Calculated properties

We ran DFT (r2SCAN) on Al4RhLaGe2 in P4/mmm and found that its electrons per atom (filled shells, La 5d) is 2.2, its band centre from the Fermi level (filled shells, La 5d) is -3.12 eV, its electrons per atom (filled shells, La 4f) is 0.2, its band centre from the Fermi level (filled shells, La 4f) is -1.48 eV, its electrons per atom (filled shells, Rh 4d) is 8.5 and its band centre from the Fermi level (filled shells, Rh 4d) is -3.50 eV.